DFT results

trigonal SrMgZn₂Ge₂ [P3̄m1] | r²SCAN | Mg quadrupolar coupling magnitude: 0.408 MHz | highest Mg NQR frequency: 0.122 MHz | zinc electric field gradient (Vzz): 8.93 ×10²¹ V/m² | ηQ(Zn): 0.00 | Zn quadrupolar coupling magnitude: 26.3 MHz | highest Zn NQR frequency: 7.90 MHz
tetragonal Zr₃SiO₈ [I4̄2m], hole carriers | HSE06 with spin–orbit coupling | thermopower S with 1e+18 carriers/cm³ at 600 K: 817 uV/K | thermopower S with 1e+19 carriers/cm³ at 600 K: 619 uV/K | thermopower S with 1e+20 carriers/cm³ at 600 K: 421 uV/K | thermopower S with 1e+21 carriers/cm³ at 600 K: 229 uV/K
monoclinic GaAlTe₂Se [Cc] | LDA | alloy formation enthalpy from the Cc parent compounds GaAlSe₃ and GaAlTe₃: 5.825 meV atom⁻¹
CaTi2O2(PO4)2 [Fdd2] | r²SCAN | ΔE_hull: 44 meV atom⁻¹ | cohesive energy per atom: 6.07 eV atom⁻¹ | crystal density: 3.48 g/cc
tetragonal Ca₂YGaO [P4/mmm] | r²SCAN | CIELAB lightness L*: 74 | a* value: 1 | colour coordinate b*: -2 | chroma (C*ab): 2
hexagonal NbNiB [P6̄2m] | MACE-MPA-0 (machine-learned potential) | wavenumber of the lowest-lying optical phonon at the Brillouin zone centre (negative if imaginary): 126.8 1/cm
cubic ScPt₂Cd [Fm3̄m] | PBEsol | V/N: 17.0 Å³/atom
tetragonal ScMn₄Ge₆ [I4̄2m] | r²SCAN | maximum ρλ over the transport axes: 87.4 ×10⁻¹⁶ Ω m²
Mo2MnFe3 [P63/mmc] | r²SCAN | Fermi-level density of states: 0.81 per eV per atom
monoclinic MgMnF₄ [P2₁/c] | r2SCAN+U | net magnetic moment μ: 0.00 μB per atom
hexagonal CsAlF₄ [P6̄2m] | r²SCAN | bulk modulus: 39 GPa
tetragonal BaSr₄Mg [P4/mmm] | r²SCAN | normalized volume derivative of the magnetic moment, (V/M)(dM/dV): -0.08 | B: 12.9 GPa
monoclinic ordered TiS₁.₂₅Te₀.₇₅ [Pm] | r2SCAN+rVV10 (remark: doubtful: it includes the strain energy of another functional's geometry) | heat of formation: -1.31 eV atom⁻¹
Pt2ZnSi2 [C2/m] | r²SCAN | Re εr at 633 nm wavelength: 12 | imaginary part of the dielectric function at 633 nm: 20
tetragonal La₂VAgN [P4/mmm] | r²SCAN | V/N: 22.1 Å³/atom
melt-quenched amorphous 42SiO₂·32HfO₂·26GeO₂ | r2SCAN+rVV10 (remark: a learned potential made the glass; the cells have voids; this method failed its lab check; its conductivities tend to be low) | kAF (T = 600 K): 0.662 W/m·K
orthorhombic ordered Mg₀.₅Hg₀.₅Te [Pmn2₁], -1.5% axial strain in the [010] direction | r²SCAN | V/N: 34.4 Å³/atom
H2Mn2O3 [P-3m1], on the lattice of H2Zn2O3 | r2SCAN+rVV10 | net magnetic moment μ: 1.43 μB per atom
rhombohedral ScIn₃Se₆ [R3m] | r2SCAN+rVV10 | crystal density: 5.33 g/cc | E_hull (compound itself excluded from the hull): 11 meV atom⁻¹ | cohesive energy per atom: 3.82 eV atom⁻¹
monoclinic Na₃LaNp₂Se₆ [C2/m] | r2SCAN+rVV10 shifted to the HSE06 gap | n(589 nm, E ⊥ ab): 2.39 | refractive index nb at 589 nm: 3.21 | refractive index na at 589 nm: 3.21
Rh6ZnGa5 [Cmmm] | r²SCAN | shear modulus: 93.1 GPa | Young modulus: 244 GPa | Poisson's ratio σ: 0.31 | crystal density: 10.6 g/cc | B: 212 GPa | universal anisotropic index: 0.01
Fe5Si3 [P63/mcm], (0001) surface, ending in half a plane of Fe over Fe3Si3 | r²SCAN | E_surf: 1.84 J m⁻²
tetragonal ordered CuIn₀.₅Al₀.₅Te₂ [I4̄] | HSE06 | calculated lowest direct bandgap: 1.56 eV | calculated E_gap with SO coupling: 1.32 eV | crystal density: 5.56 g/cc | E_hull (compound itself excluded from the hull): 3 meV atom⁻¹
monoclinic C₂F₄ [P2₁/c], under an applied pressure of 4 GPa | DD-PBE0 | calculated Eg (direct): 9.702 eV